Simulation summary

Crystal & Functional & E_f [eV atom⁻¹] \\
\hline
thiospinel manganese thiochromite & r2SCAN & -1.1 \\